Computed values

- orthorhombic Ti2CrIr2CuGa2 [Fmm2, orthorhombic]: PBEsol+DMFT Sommerfeld constant 34.696 mJ/(mol K²)
- B11 TiAu: PBEsol+DMFT Sommerfeld constant 2.928 mJ/(mol K²)